HSE12s predicts that Al₂TaZn (I4/mmm, tetragonal) has a volume of the conventional unit cell (Z = 2) of 126.1 Å³. DFT-PBEsol predicts that CCuNO (Cm, monoclinic) has a conventional cell volume of 432.1 Å³ and a number of formula units Z of 8. WC predicts that AlGa2N3 (Cmc21) has a volume of the conventional unit cell of 268.6 Å³ and a number of atoms in the cell of 24. r2SCAN+rVV10 gives Ge₂InSbTe₅ (R3m, rhombohedral) a unit cell volume (hexagonal axes) of 809.9 Å³ and a number of atoms in the cell of 27. PET-OMAD-S (machine-learned potential) predicts that rutile GeO2 (P42/mnm) has a unit-cell volume of 56.51 Å³ and a number of formula units Z of 2. DFT-r2SCAN gives Mn₁₁Pd₂₁ (P4/mmm, tetragonal) a unit cell volume of 474.9 Å³ and a number of formula units Z of 1. DFT-PBE predicts that MgPbPt (Imma, orthorhombic) has a volume of the conventional unit cell of 255.2 Å³, a number of formula units Z of 4 and a volume per atom of 21.27 Å³. DFT-PBEsol predicts that CsCl-type CuSc has a unit-cell volume (Z = 1) of 33.18 Å³. PBE+D3(BJ) gives As₃Ga₆InSb₄ (R3m, rhombohedral) a unit-cell volume (hexagonal axes) of 1150 Å³ and a number of formula units Z of 3. DFT-r2SCAN gives Ca₃Ge₄In₂ (C2/m, monoclinic) a volume of the unit cell (18 atoms) of 438.1 Å³. DFT (LDA) predicts that Al₂LaSi₂ (P3̄m1, trigonal) has a conventional cell volume of 104.1 Å³, a number of atoms in the cell of 5 and a volume per atom of 20.82 Å³. DFT-PBEsol gives Ag₂AsIPb (P3m1, trigonal) a cell volume of 133.7 Å³ and a number of atoms in the cell of 5.